DFT results

At the HSE06 level, tetragonal ordered W0.75Mo0.25O3 in I4mm (uniaxially strained by -1.2% along [100]) shows a V/N of 13.8 A^3/atom. At the r2SCAN level, rhombohedral Al1 In1 O4 Sr1 in R-3 shows a V/N of 15.4 A^3/atom.